Compound & Space group & Method & Result \\
\hline
MnFe2ZnN & P4/mmm & r2SCAN+rVV10 & volume of the unit cell 56.55 Å³; number of atoms in the cell 5; volume per atom 11.31 Å³ \\
molybdenum oxytetrachloride (MoOCl4) & I4 & r2SCAN+rVV10 & unit cell volume 273.6 Å³; number of formula units Z 2 \\
CaCu3Se3 & R-3 & DFT-r2SCAN & unit cell volume (hexagonal axes, Z = 6) 850.5 Å³ \\
In2GaAlSb4 & P-4m2 & MACE-MPA-0 (machine-learned potential) & volume of the unit cell 262.6 Å³; number of atoms in the cell 8 \\
TaNbO5 & Pmn21 & MACE-MPA-0 (machine-learned potential) & unit cell volume (Z = 2) 202.2 Å³ \\
SrPbBrCl3 & Pmm2 & AM05 & volume of the unit cell (6 atoms) 176.3 Å³ \\
HgCdSeTe & Pmm2 & PET-OMat-S (machine-learned potential) & unit cell volume 133.8 Å³; number of formula units Z 1 \\
PdPt2Cu & R-3m & DFT-r2SCAN & unit-cell volume (hexagonal axes) 172.4 Å³; number of formula units Z 3 \\
Mo3In & Pm-3n & r2SCAN+SOC & cell volume 131.9 Å³; number of formula units Z 2 \\
MgZr4O8 & R-3m & DFT-PBEsol & unit cell volume (hexagonal axes, Z = 3) 535.7 Å³ \\
ScMo2Al4 & I4/mmm & MS2 & cell volume V 230.7 Å³; number of formula units Z 2 \\
InGa2Sb2As & Imm2 & PET-OMat-S (machine-learned potential) & unit cell volume 357.3 Å³; number of formula units Z 2 \\
In4AsSb3 & I-42m & PET-OMAD-S (machine-learned potential) & unit cell volume 526.3 Å³; number of atoms in the cell 16 \\
Nb3AsP2 & P-6m2 & DFT-r2SCAN & cell volume V 99.16 Å³; number of formula units Z 1 \\
LiNiF3 & Pnma & DFT-r2SCAN & conventional cell volume 197.6 Å³; number of atoms in the cell 20; volume per atom 9.880 Å³ \\
NiIn2AlO6 & R3 & CHGNet 0.3.0 (machine-learned potential) & cell volume (hexagonal axes) 332.5 Å³; number of formula units Z 3 \\
rock-salt lead telluride & - & DFT (LDA) & cell volume 260.7 Å³; number of atoms in the cell 8; volume per atom 32.59 Å³ \\
WMoO6 & P4/n & vdW-DF-cx & cell volume V 213.7 Å³; number of formula units Z 2; volume per atom 13.35 Å³ \\
LiZnGa & Cmcm & DFT-r2SCAN & unit cell volume 178.8 Å³; number of atoms in the cell 12; volume per atom 14.90 Å³ \\
NiPtZn2 & Pmmn & DFT-r2SCAN & unit cell volume 104.0 Å³; number of formula units Z 2; volume per atom 13.00 Å³ \\
B4AsN3 & P-43m & GFN1-xTB (tight binding) & volume of the conventional unit cell (Z = 1) 61.93 Å³ \\
In4Ga2P3As3 & P-4m2 & DFT-PBEsol & unit cell volume (12 atoms) 298.6 Å³ \\
MgSiPSb & Cc & DFT-r2SCAN & conventional cell volume 401.0 Å³; number of formula units Z 4 \\
Cr5Ge & P-3m1 & DFT-r2SCAN & unit cell volume 163.8 Å³; number of atoms in the cell 12 \\